## SrMnF6 (space group P312)
MACE-MPA-0 (machine-learned potential) results
unit cell volume: 128.7 Å³
number of formula units Z: 1
volume per atom: 16.08 Å³

## Ge3O8Pb (space group Immm, #71)
r2SCAN results
unit cell volume (24 atoms): 251.9 Å³
volume per atom: 10.50 Å³

## Fe2HfMoSb2 (space group R3m, #160)
PBEsol results
cell volume (hexagonal axes): 308.8 Å³
number of atoms in the cell: 18

## SnGe (space group F-43m)
PBE results
unit cell volume (8 atoms): 240.2 Å³

## OZn (space group F-43m, #216)
PBEsol results
cell volume V (Z = 4): 94.73 Å³

## CGe3Sn4 (space group P3m1, #156)
PBEsol results
volume of the unit cell (Z = 1): 200.7 Å³
volume per atom: 25.08 Å³

## La4O (space group Pm-3m)
PBEsol results
cell volume (Z = 1): 132.6 Å³
volume per atom: 26.52 Å³

## spinel Ni3S4
optB86b-vdW results
conventional cell volume (Z = 8): 831.0 Å³
volume per atom: 14.84 Å³

## MoP (space group P6_3/mmc, #194)
PBEsol results
unit cell volume (8 atoms): 113.3 Å³

## Ag5Mo2Rh (space group Amm2, #38)
PET-OMat-S (machine-learned potential) results
volume of the unit cell: 270.9 Å³
number of atoms in the cell: 16

## SnPbSeTe (space group Pmn21)
SCAN+rVV10 results
unit cell volume (Z = 2): 246.3 Å³

## Cu3AlS4 (space group I-42m)
r2SCAN results
cell volume V: 286.0 Å³
number of atoms in the cell: 16